1. Ga2TeSe (P4mm): MACE-MPA-0 (machine-learned potential) volume of the unit cell 99.32 Å³, number of formula units Z 1
2. Ga$_4$FeNaO$_8$ (Pm, #6): r2SCAN+U volume of the unit cell 298.2 Å³, number of formula units Z 2, volume per atom 10.65 Å³
3. PtRh (I4$_1$/amd, #141): PET-OMat-S (machine-learned potential) volume of the unit cell (8 atoms) 118.3 Å³
4. Pd$_3$Pt$_3$Ge$_2$Si (P$\bar{6}$, #174): r2SCAN volume of the unit cell 135.8 Å³, number of atoms in the cell 9, volume per atom 15.09 Å³